First-principles data

Task: estimate the GGA-PBEsol result for Nb2WAl (Fm-3m).
Answer: lowest optical phonon at the zone centre (negative if imaginary) 125.3 cm⁻¹

Q: What does r²SCAN+U+rVV10 shifted to the HSE06 gap give for V3SeBr7 (Cm)?
A: The refractive index at long wavelengths is 2.29, the electronic permittivity is 5.22, the refractive index at 589 nm is 2.77, the birefringence at long wavelengths is 0.246, the birefringence at 589 nm is 0.649 and the onset of direct absorption at 1 per μm is 2.08 eV.

Task: estimate the r²SCAN+rVV10 result for YbBi2O4 (P21/m).
Answer: states at Fermi level with spin-orbit coupling 0.73 per eV per atom

Q: What does r²SCAN give for Tl3O4 (Fd-3m)?
A: The formation energy is -0.74 eV/atom.

Q: What does r²SCAN+rVV10 give for ZrIr3 (110) [Pm-3m] on top of gadolinium scandate (100) [Pnma] (remark: this method failed a lab check: work of separation)?
A: The work of separation is 2.20 J/m².

Q: What does r²SCAN with HSE06 band edges give for the N_O defect in ZnTa2O6 (P42/mnm) (defect at 4f (0.31, 0.31, 0), synthesis conditions under which it forms most readily)?
A: The formation energy with Fermi level at valence band top (charge +1) is 1.53 eV, the formation energy with Fermi level at valence band top (charge 0) is 2.51 eV and the formation energy with Fermi level at valence band top (charge -1) is 3.96 eV.

Task: estimate the r²SCAN result for Sr2Pt4Ga3Sn (P-4m2).
Answer: states at the Fermi level per eV per atom of its element (Sr 4d) 0.37, states at the Fermi level per eV per atom of its element (Pt 5d) 0.32, states at the Fermi level per eV per atom of its element (Ga 4s) 0.083, states at the Fermi level per eV per atom of its element (Ga 4p) 0.39, states at the Fermi level per eV per atom of its element (Sn 5s) 0.037 and states at the Fermi level per eV per atom of its element (Sn 5p) 0.57

Task: estimate the GGA-PBEsol result for Cu2HgTiSe2Te2 (Fmm2).
Answer: volume 25.2 Å³/atom

Task: estimate the r²SCAN result for Sr2Ir2Ge (C2/c).
Answer: plasma frequency 1.77 eV, rms Fermi velocity 3.70 ×10⁵ m/s, resistivity times mean free path 63.7 ×10⁻¹⁶ Ω m², lowest plasma frequency 1.11 eV, highest plasma frequency 2.55 eV and resistivity times mean free path along best axis 33.6 ×10⁻¹⁶ Ω m²

Q: What does PBE0 give for Ba on Hf's site next to Ca on Hf's site in monoclinic HfO2 (P21/c) (remark: the host may rearrange around Ba_Hf–Ca_Hf(0); the host may rearrange around Ba_Hf–Ca_Hf(-2))?
A: The transition level above valence band (0/-2) is 1.95 eV.

Task: estimate the PET-OMat-S (machine-learned potential) result for LiAgAl2Sn2Se8 (Imm2) (+1.5% uniaxial strain along [001]).
Answer: energy relative to the unstrained cell 0.487 meV/atom and uniaxial stress, positive in tension 0.439 GPa

Q: What does r²SCAN give for tetragonal Nd2MoO6 (I41/acd)?
A: The volume is 14.3 Å³/atom.

Task: estimate the r²SCAN result for Y4Co3Ni (Pmm2).
Answer: elastic constant (C11) 113 GPa, elastic constant (C12) 52.7 GPa, elastic constant (C13) 57.0 GPa, elastic constant (C22) 113 GPa, elastic constant (C23) 58.7 GPa and elastic constant (C33) 76.3 GPa

Q: What does r²SCAN give for CaLaPtZn (Amm2)?
A: The colour CIELAB (L*) is 77, the colour CIELAB (a*) is 10, the colour CIELAB (b*) is 8 and the colour CIELAB (C*) is 13.

Q: What does r²SCAN+rVV10 give for a-La0.47Hf0.3Al0.23O1.65 (remark: a learned potential made the glass; this method failed its lab check; its conductivities tend to be low)?
A: The Allen-Feldman thermal conductivity (100 K) is 0.386 W/(m K), the Allen-Feldman thermal conductivity (150 K) is 0.523 W/(m K), the Allen-Feldman thermal conductivity (200 K) is 0.622 W/(m K), the Allen-Feldman thermal conductivity (250 K) is 0.692 W/(m K), the Allen-Feldman thermal conductivity (400 K) is 0.800 W/(m K) and the Allen-Feldman thermal conductivity (500 K) is 0.833 W/(m K).

Q: What does HLE16 give for Hf2ZrSnSe8 (P3m1)?
A: The calculated band gap is 0.82 eV.